PBE0 gives rhombohedral Ra2LuTaO6 (R-3m) a net magnetic moment of 0.00 μB/formula unit.
HSE06 predicts that monoclinic Ti3SnO8 (P2/m) has a net magnetic moment of 0.00 μB/formula unit.
PBE predicts that orthorhombic La2Pd7Ni2Sb3 (Cmcm) has a net magnetic moment of 0.00 μB/formula unit.
MS-PBEl predicts that Nb2MnRu3 (P4/mmm) (remark: another spin order may be lower) has a net magnetic moment of 4.45 μB/formula unit.
r²SCAN gives TlGd4O4Br (P42/mmc) a net magnetic moment of 1.13 μB/formula unit.
r2SCAN+U predicts that Ba2CoMnO6 (P2/c) has a net magnetic moment of 0.00 μB/formula unit.
TM predicts that tetragonal U2RhIn8 (P4/mmm) (remark: not the ground state) has a net magnetic moment of 5.24 μB/formula unit.
r2SCAN+rVV10 predicts that orthorhombic cesium metaarsenite (CsAsO2) (Ama2) has a net magnetic moment of 0.00 μB/formula unit.